formula & symmetry & case & theory & result \\
\hline
Fe3Pd5 & Cmmm, No. 65 & no spin & PBEsol & average DOS within approximately ±0.4 eV of the Fermi level 2.131 states/eV per atom; ΔE relative to the FM-initialized calculation 955.2 meV per Fe atom \\
Mg4HfPt5 & P4/mmm, No. 123 & - & r2SCAN & PDOS(EF) of hafnium 5d orbitals per eV per atom of Hf 0.70; PDOS(EF) of platinum 5d orbitals per eV per atom of Pt 0.28 \\